Q: What does r²SCAN+rVV10 give for Y2SiO5(001) (X2 oxyorthosilicate structure) covered by Zn(0001)?
A: The interfacial distance is 2.40 Å.

Task: estimate the r2SCAN result for the 6H-SiC(0001)/Sc3In interface.
Answer: γ_int 0.36 J/m2

Q: What does r2SCAN give for Au2B2SeS3 (C2)?
A: The mean optical dielectric constant is 9.44.

Task: estimate the r2SCAN result for GdLaO3 (Pnma, orthorhombic).
Answer: elastic tensor component C44 59.5 GPa, elastic tensor component C55 55.7 GPa and elastic tensor component C66 65.2 GPa

Q: What does r²SCAN, of the electrons alone, at long wavelengths give for AlScO3 perovskite (Pnma, orthorhombic)?
A: The birefringence magnitude is 0.058 and the refractive index is 2.028.

Task: estimate the r²SCAN with HSE06 band edges result for the Sn_Sb defect in half-Heusler PtDySb (in the growth that favours it most).
Answer: formation energy at the VBM for charge state 0 -0.06 eV and formation energy at the VBM for charge state -1 -0.05 eV

Task: estimate the r2SCAN result for Zn3Mg3La2Ge3 (P-62m, hexagonal).
Answer: magnitude of e²qQ/h at the Mg site 4.81 MHz, highest Mg NQR frequency 1.39 MHz, Vzz at the Zn nucleus 0.69 ×10²¹ V/m², (Vxx − Vyy)/Vzz at the Zn site 0.86, magnitude of e²qQ/h at the Zn site 2.02 MHz and highest Zn NQR frequency 0.548 MHz

Task: estimate the r2SCAN result for A15 W3Si (Pm-3n, cubic).
Answer: elastic tensor component C11 568 GPa, elastic tensor component C12 162 GPa and elastic tensor component C44 126 GPa

Task: estimate the HSE06 result for CoCa3C4 (C2/m, monoclinic).
Answer: Debye temperature derived from elastic moduli 402.8 K

Task: estimate the r2SCAN result for Cr2La2Si2N (C2/m, monoclinic).
Answer: average volume per atom 19 A^3/atom

Task: estimate the r²SCAN with HSE06 band edges result for N on S's site in HoCuS2 (Pnma) (site 4c at 0.3 0.25 0.26, in the growth that favours it most) (remark: further charges may be stable).
Answer: formation energy at the VBM for charge state -1 3.01 eV

Q: What does r2SCAN give for Nb2TaO6 (P4_2/mnm, tetragonal)?
A: The CIELAB lightness is 60, the a* coordinate in CIELAB color space is -13, the b* value is 24 and the metric chroma C*ab is 27.